First-principles data

TiCr$_2$NbO$_8$ (C222) by HSEsol (remark: another spin order may be lower) -> total spin moment 5.00 μB/formula unit
Fe$_2$Sn (P-3m1) by revTPSS (remark: another spin order may be lower) -> net magnetic moment 4.96 μB/formula unit
rutile VO$_2$ (P4$_2$/mnm) by LAK -> magnetic moment 1.00 μB per formula unit
CsAlBr$_4$ (Pnma) by r²SCAN+rVV10 -> total magnetic moment 0.00 μB per formula unit
CuSiO (C2) by r2SCAN -> total magnetic moment 0.00 μB/formula unit
MgHfPd$_2$Sb$_2$ (I-42d) by r2SCAN -> total magnetic moment per formula unit 0.00 μB
Cu$_2$HgSiTe$_4$ (I-42m) by HSE06+D3 -> total magnetic moment per formula unit 0.00 μB
LiSc2O3 (P-3m1) by r2SCAN -> net magnetic moment 0.00 μB per formula unit
ScZnAl (P6$_3$mc) by r2SCAN -> total spin moment 0.00 μB/formula unit
Nd$_2$Pd$_5$Ge$_2$ (P4/mmm) by r2SCAN (remark: 4f moments left out) -> magnetic moment per formula unit 0.00 μB
KTcF$_6$ (R-3) by r2SCAN -> net moment 2.0 μB/formula unit
La$_2$GeO$_4$S (Pbcm) by HSE06 -> magnetic moment per formula unit 0.00 μB
Mg2CrGa3 (Cmcm) by r2SCAN -> total moment μ$_{tot}$ 0.00 μB per formula unit
LuHf$_4$N$_5$ (I4/m) by r2SCAN -> net moment per formula unit 0.00 μB
double perovskite Sr$_2$CoOsO$_6$ (I4/m) by HSE06 (remark: other calculations of this phase find no net moment) -> magnetic moment per formula unit 5.0 μB
Sc$_4$PdC$_2$ (Cmcm) by r2SCAN -> magnetic moment 1.50 μB/formula unit
ZnInAsTe (R3m) by r²SCAN+rVV10 -> total magnetic moment 0.00 μB per formula unit
Co$_3$O$_4$ (Fd-3m) by r2SCAN (remark: not the ground state) -> net moment per formula unit 3.01 μB
Y$_4$PtAl$_3$ (Pmm2) by r2SCAN -> total magnetic moment per formula unit 0.41 μ_B
V$_3$S$_4$ (C2/m) by r²SCAN+rVV10 -> total magnetic moment 0.00 μB per formula unit
IrCo$_3$ (Imm2) by r2SCAN -> net moment 5.70 μB/formula unit
Yb$_3$Mg$_3$Al$_2$Sn (P-62m) by r2SCAN -> total magnetic moment per formula unit 0.00 μ_B
ScFe$_6$Be$_6$ (Immm) by r2SCAN -> total spin moment 11.37 μB per formula unit
Na4CuCoF8 (I4/mcm) by PBE+U -> net magnetic moment 0.00 μB/formula unit
Mg$_4$CoCu$_3$ (P4/mmm) by PBEsol+SOC (remark: another spin order may be lower) -> net moment 0.88 μB/formula unit
FeCu3Al4 (P4/mmm) by r2SCAN -> total spin moment 0.00 μB per formula unit
LaCeNi$_2$Bi$_2$ (P-4m2) by PBEsol (remark: another spin order may be lower) -> total spin moment 0.82 μB/formula unit
Rb2WSe4 (Pnma) by r²SCAN+rVV10 -> total spin moment 0.00 μB per formula unit
BaMn2Pb2 (Fmmm) by HSE06 (remark: another spin order may be lower) -> magnetic moment 8.79 μB per formula unit
Ba$_2$TiMnSb$_4$ (I-4m2) by r2SCAN (remark: doubtful; another spin order may be lower) -> total magnetic moment 3.08 μB per formula unit
RaMnPoO6 (P312) by r2SCAN -> total magnetic moment 0.00 μB/formula unit
tetragonal Mo$_5$Si$_3$ by r²SCAN+D3 -> magnetic moment per formula unit 0.00 μB